DFT results

compound	space group	theory	remark	result
B4 Os5 Sc2	Pbam, No. 55	DFT-r2SCAN	-	conventional cell volume 259.2 Å³; number of atoms in the cell 22
C1 O2	Pa-3, No. 205	BEEF-vdW	-	conventional cell volume (12 atoms) 193.0 Å³
Se1 Si4 Zr3	Pmmn, No. 59	DFT-r2SCAN	-	conventional cell volume 283.2 Å³; number of atoms in the cell 16; volume per atom 17.70 Å³
Bi1 O4 P1 S4 Ta2	Cm, No. 8	DFT-PBEsol	-	conventional cell volume (Z = 2) 454.2 Å³; volume per atom 18.92 Å³
O4 Si1 Ti1	P63, No. 173	SevenNet-0 (machine-learned potential)	-	conventional cell volume 250.8 Å³; number of formula units Z 2
Br2 Mn1	C2/m, No. 12	rev-vdW-DF2	-	conventional cell volume (6 atoms) 157.2 Å³; volume per atom 26.20 Å³
YInSe2	R3m	DFT-PBEsol	-	conventional cell volume (hexagonal axes) 328.1 Å³; number of formula units Z 3
alpha-NaFeO2	R-3m	DFT-PBE	not the ground state	conventional cell volume (hexagonal axes) 131.7 Å³; number of formula units Z 3
Pt2 Si2 Tb1	I4/mmm, No. 139	MACE-MPA-0 (machine-learned potential)	-	conventional cell volume (10 atoms) 172.4 Å³; volume per atom 17.24 Å³
ordered Sn1.5Si1.5C4	R3m, No. 160	DFT-PBEsol	-	conventional cell volume (hexagonal axes) 509.1 Å³; number of atoms in the cell 42
PbCaFeN2	C2/m	DFT-PBEsol	-	conventional cell volume (20 atoms) 321.3 Å³; volume per atom 16.06 Å³
Ca6 Li1 N3 Na2 Se3	C2/m, No. 12	PET-OMAD-S (machine-learned potential)	-	conventional cell volume (Z = 2) 581.1 Å³
Mg2 O1 Sc6	Fm-3m, No. 225	DFT-r2SCAN	-	conventional cell volume (36 atoms) 754.9 Å³
Al1 In1 N3 Sc1	P3m1, No. 156	PET-OMat-S (machine-learned potential)	-	conventional cell volume (12 atoms) 131.9 Å³
Ta4RhGa	I422	DFT-r2SCAN	-	conventional cell volume 202.8 Å³; number of formula units Z 2
Ba3RhZn2	Pnma	DFT-r2SCAN	-	conventional cell volume (24 atoms) 823.2 Å³
Cu6 Ta1 V1 Zn4	I4/mmm, No. 139	r²SCAN+SOC	-	conventional cell volume (Z = 2) 307.7 Å³
Bi1 Ce1 Na3 O5	C2/m, No. 12	DFT-r2SCAN	-	conventional cell volume (40 atoms) 585.2 Å³
Hf2 S1 Sb1	R3m, No. 160	r²SCAN+rVV10	-	conventional cell volume (hexagonal axes) 239.1 Å³; number of formula units Z 3
Cu1 Pd1 Se4	P2/c, No. 13	DFT-r2SCAN	-	conventional cell volume 246.4 Å³; number of atoms in the cell 12; volume per atom 20.53 Å³
Ag2 Sn1 Te2	R-3m, No. 166	r²SCAN+rVV10	-	conventional cell volume (hexagonal axes) 415.2 Å³; number of formula units Z 3
Al1 Ba1 H1 Si1	P3m1, No. 156	DFT-r2SCAN	-	conventional cell volume (Z = 1) 84.88 Å³; volume per atom 21.22 Å³
Co1 Hf4 Pd5 Sn4	P-42m, No. 111	DFT-PBEsol	-	conventional cell volume 259.4 Å³; number of formula units Z 1
Au1 Ba1 La1 Si3	Amm2, No. 38	DFT (LDA)	-	conventional cell volume 553.5 Å³; number of atoms in the cell 24
Br1 Cl4 I1 Pr2	Pm, No. 6	r²SCAN+rVV10	-	conventional cell volume 225.8 Å³; number of formula units Z 1
Cu3 Mo1 S4	P-43m, No. 215	SevenNet-0 (machine-learned potential)	-	conventional cell volume (Z = 1) 162.8 Å³
Aurivillius-phase SrBi2Ta2O9	Cmc21, No. 36	DFT-r2SCAN	-	conventional cell volume (56 atoms) 775.6 Å³
CsLaZnSe3	Cmcm	r²SCAN+rVV10	-	conventional cell volume (Z = 4) 772.3 Å³
Al4 As1 N1 P2	Pmm2, No. 25	PET-MAD-S 1.6 (machine-learned potential)	-	conventional cell volume 143.7 Å³; number of formula units Z 1; volume per atom 17.96 Å³
Cd1 K1 O2 Tl1	I4mm, No. 107	DFT-PBEsol	-	conventional cell volume (Z = 2) 209.4 Å³
Fe5B2	Cmmm	DFT-r2SCAN	-	conventional cell volume (14 atoms) 136.1 Å³; volume per atom 9.720 Å³
Ba1 Ga1 Sn1 Zn2	Fmm2, No. 42	PET-OMat-S (machine-learned potential)	-	conventional cell volume (Z = 4) 493.0 Å³